{"formula": "Ni3Pd", "sg": "I4/mmm", "case": "on the lattice of Pt3Pd", "xc": "PBEsol", "lowest optical phonon at the zone centre (negative if imaginary) [cm⁻¹]": 58.63}
{"formula": "FeSi-type AlPt", "case": "under uniaxial strain of +3.6% in the [111] direction", "xc": "r2SCAN", "lowest optical phonon at the zone centre (negative if imaginary) [cm⁻¹]": 92.23}
{"formula": "Mg3Cd3S5Te", "sg": "P3m1, trigonal", "xc": "PBEsol", "lowest optical phonon at the zone centre (negative if imaginary) [cm⁻¹]": 19.93}
{"formula": "ZnPt3CaSr", "sg": "R3m, rhombohedral", "xc": "MACE-MPA-0 (machine-learned potential)", "lowest optical phonon at the zone centre (negative if imaginary) [cm⁻¹]": 72.33}
{"formula": "beta-AgMgSb", "sg": "P4/nmm, tetragonal", "case": "+1.5% isotropic strain within the (100) plane", "xc": "r2SCAN", "lowest optical phonon at the zone centre (negative if imaginary) [cm⁻¹]": 33.24}
{"formula": "Ti3ScSb2P2", "sg": "P3m1, trigonal", "xc": "PET-OMat-S (machine-learned potential)", "lowest optical phonon at the zone centre (negative if imaginary) [cm⁻¹]": 87.07}
{"formula": "Hf4ZrS9Te", "sg": "P3m1", "xc": "rVV10", "lowest optical phonon at the zone centre (negative if imaginary) [cm⁻¹]": 12.81}
{"formula": "Ag2CuZr", "sg": "I-4m2, tetragonal", "xc": "PBEsol", "lowest optical phonon at the zone centre (negative if imaginary) [cm⁻¹]": 122.1}
{"formula": "Pt4Cu", "sg": "I4/m, tetragonal", "xc": "HSE06", "lowest optical phonon at the zone centre (negative if imaginary) [cm⁻¹]": 105.9}
{"formula": "BeCd3S4", "sg": "I-42m", "case": "on the lattice of BeCd3Se4", "xc": "r2SCAN", "lowest optical phonon at the zone centre (negative if imaginary) [cm⁻¹]": 66.46, "mean electronic relative permittivity": 5.507, "long-wavelength refractive index (mean over directions)": 2.347}
{"formula": "RbKO", "sg": "P4/nmm, tetragonal", "xc": "PBEsol", "lowest optical phonon at the zone centre (negative if imaginary) [cm⁻¹]": -46.84}
{"formula": "Pt2Ti2Ca", "sg": "I4/mmm, tetragonal", "case": "lattice parameters set to CaZr2Pt2 values", "xc": "r2SCAN", "lowest optical phonon at the zone centre (negative if imaginary) [cm⁻¹]": 91.87}
{"formula": "Zr3CuN", "sg": "Pmmm, orthorhombic", "xc": "PBEsol", "lowest optical phonon at the zone centre (negative if imaginary) [cm⁻¹]": 76.71}
{"formula": "TiNi2Sn", "sg": "Fm-3m", "xc": "PBEsol", "lowest optical phonon at the zone centre (negative if imaginary) [cm⁻¹]": 114.0}
{"formula": "Rb2GaH5", "sg": "I4mm", "xc": "PBEsol", "lowest optical phonon at the zone centre (negative if imaginary) [cm⁻¹]": -276.9, "mean electronic relative permittivity": 3.164, "long-wavelength refractive index (mean over directions)": 1.779}
{"formula": "Ti2TaSiC4", "sg": "P3m1, trigonal", "xc": "HSEsol", "lowest optical phonon at the zone centre (negative if imaginary) [cm⁻¹]": 82.31}
{"formula": "InCoZrMg", "sg": "F-43m, cubic", "xc": "optB86b-vdW", "lowest optical phonon at the zone centre (negative if imaginary) [cm⁻¹]": 147.9}
{"formula": "AuCa2Sr", "sg": "P4mm, tetragonal", "xc": "PBEsol", "lowest optical phonon at the zone centre (negative if imaginary) [cm⁻¹]": 70.30, "resistivity from phonons at 300 K (in the basal plane) [μΩ cm]": 17.18, "resistivity from phonons at 300 K (along c) [μΩ cm]": 15.91, "electron-phonon coupling constant λ": 0.182, "electrons' mean free path at 300 K [nm]": 13.04}
{"formula": "Hg4S2SeTe", "sg": "Cm", "xc": "PET-OMAD-S (machine-learned potential)", "lowest optical phonon at the zone centre (negative if imaginary) [cm⁻¹]": -51.26}
{"formula": "CsSeO4", "sg": "P-1, triclinic", "xc": "PBEsol", "lowest optical phonon at the zone centre (negative if imaginary) [cm⁻¹]": 33.96, "mean electronic relative permittivity": 2.601, "long-wavelength refractive index (mean over directions)": 1.613}
{"formula": "cubic MoBaO3", "xc": "PET-MAD-S 1.6 (machine-learned potential)", "lowest optical phonon at the zone centre (negative if imaginary) [cm⁻¹]": 144.8}
{"formula": "GaZnNO", "sg": "Pmc21, orthorhombic", "xc": "PBEsol", "lowest optical phonon at the zone centre (negative if imaginary) [cm⁻¹]": 105.7, "mean lattice thermal conductivity at 300 K [W/(m K)]": 37.46, "mean lattice thermal conductivity at 300 K with a single isotope of each element [W/(m K)]": 39.12}
{"formula": "Ag3Pd4", "sg": "I4/mmm, tetragonal", "xc": "r2SCAN", "lowest optical phonon at the zone centre (negative if imaginary) [cm⁻¹]": 51.08}
{"formula": "CdAs2", "sg": "I4122", "case": "-2.25% uniaxial strain along [110]", "xc": "PBEsol", "lowest optical phonon at the zone centre (negative if imaginary) [cm⁻¹]": 46.70}